AsCuO3 (space group R-3) / DFT (r2SCAN) (remark: elastically unstable) / ρ: 5.89 g/cm³
Au2CoPdSn4 (space group C2/m), -2.4% biaxial strain parallel to (100), zero out-of-plane strain / DFT-PBEsol / theoretical bandgap energy: 0.0 eV